Simulation summary

La2Zr2O7 (space group C2/m), -1.5% biaxial strain in the (001) plane by hybrid DFT (HSE06) => lattice parameter a 7.020 angstrom, length of lattice vector b 9.932 angstrom, c 5.760 angstrom, density ρ 4.812 g/cm3, mean distance to the closest neighbouring atom 2.049 angstrom, shortest O–neighbor distance in the first coordination shell 1.974 angstrom; vs measured: unstrained La2Zr2O7 (Fd-3m): density 5940 kg/m³